DFT results

Mo<sub>6</sub>Co<sub>7</sub> mu phase, at 4.5 GPa | N12 | net spin moment 0.12 Bohr magnetons per atom
ilmenite TiSnO<sub>3</sub> | r²SCAN+rVV10 | vibrational Helmholtz energy A<sub>vib</sub> at 50 K 63 meV/atom | vibrational Helmholtz energy A<sub>vib</sub> at 100 K 62 meV/atom | vibrational Helmholtz energy A<sub>vib</sub> at 200 K 51 meV/atom | vibrational Helmholtz energy A<sub>vib</sub> at 298 K 34 meV/atom | vibrational Helmholtz energy A<sub>vib</sub> at 600 K -57 meV/atom | vibrational Helmholtz energy A<sub>vib</sub> at 1000 K -234 meV/atom
ZnCr2O4 (Fd-3m) | r²SCAN+D4 | Cr spin magnetic moment m<sub>s</sub> 2.40 μB
Sr2VO4Cl (Pbcm), at 300 K | r²SCAN | frequency at 50% cumulative lattice thermal conductivity for 100 nm grains 64 cm^-1 | frequency at 90% cumulative lattice thermal conductivity for 100 nm grains 209 cm^-1